Simulation summary

With BEEF-vdW, on RPBE's structures, we obtain for the B1 niobium carbide(1 0 0) surface an adsorption energy of H by BEEF-vdW of 0.43 eV, an adsorption energy of N by BEEF-vdW of 0.08 eV and an adsorption energy of H less that of N by BEEF-vdW of 0.35 eV.